Task: estimate the HISS result for L21 SnCo₂Sc (remark: doubtful).
Answer: volume of the conventional unit cell 262.2 Å³ and number of formula units Z 4

Task: estimate the PET-MAD-S 1.6 (machine-learned potential) result for PdNb₅TiTa (space group Immm).
Answer: volume of the conventional unit cell (16 atoms) 279.1 Å³

Q: What does BEEF-vdW give for NiLa₃ (space group Pnma)?
A: The volume of the conventional unit cell is 492.6 Å³ and the number of atoms in the cell is 16.

Q: What does LDA give for SnBiO2Br (space group I4mm)?
A: The volume of the conventional unit cell (Z = 2) is 189.9 Å³ and the volume per atom is 18.99 Å³.

Q: What does r2SCAN+rVV10 give for InBa₂O₂N (space group Cmc2₁)?
A: The volume of the conventional unit cell (24 atoms) is 442.1 Å³.

Task: estimate the revTPSS result for antifluorite Mg₂Ge.
Answer: volume of the conventional unit cell 250.9 Å³ and number of atoms in the cell 12

Task: estimate the HSE06+D3 result for InCuBi₂O₆ (space group P1̄).
Answer: volume of the conventional unit cell 508.8 Å³ and number of formula units Z 4

Task: estimate the PBE+U result for GdNiGe3 (space group P2/m).
Answer: volume of the conventional unit cell (10 atoms) 185.5 Å³

Task: estimate the r2SCAN result for Hg₂AgCu₃Si₂S₈ (space group P1).
Answer: volume of the conventional unit cell (16 atoms) 319.2 Å³ and volume per atom 19.95 Å³

Task: estimate the r2SCAN result for Ga₂MnN₃ (space group Cmc2₁).
Answer: volume of the conventional unit cell 277.7 Å³ and number of atoms in the cell 24

Q: What does r2SCAN give for Be₂CuCsF₈ (space group R3̄)?
A: The volume of the conventional unit cell (hexagonal axes) is 514.8 Å³ and the number of atoms in the cell is 36.

Task: estimate the r2SCAN result for Al₉Nb₂Mo (space group Fmmm).
Answer: volume of the conventional unit cell (48 atoms) 741.8 Å³ and volume per atom 15.45 Å³

Task: estimate the optB88-vdW result for LiGaTe2 (space group R3m).
Answer: volume of the conventional unit cell (hexagonal axes, 12 atoms) 361.0 Å³

Q: What does PBEsol give for Sr2HfGeO6 (space group Fm-3m)?
A: The volume of the conventional unit cell (Z = 4) is 489.0 Å³ and the volume per atom is 12.23 Å³.

Q: What does PBE give for TiZn₂SiO₆ (space group P4/mmm)?
A: The volume of the conventional unit cell is 101.1 Å³, the number of formula units Z is 1 and the volume per atom is 10.11 Å³.

Q: What does PBEsol give for GeZnO₂ (space group P3m1)?
A: The volume of the conventional unit cell (Z = 3) is 171.2 Å³ and the volume per atom is 14.27 Å³.